Calculated properties

NpOBr4 (space group I4/m) by r2SCAN+rVV10 => magnetization M 0.00 μB/atom
pyrochlore Ru2Y2O7 by r2SCAN => magnetization M 0.00 μB/atom
MoCsSO6 (space group No. 149) by r2SCAN => magnetization M 0.11 μB/atom
MnMg2N3 (space group No. 2), -3% uniaxial strain along [001], other dimensions held by HSE06 => magnetization M 0.00 μB/atom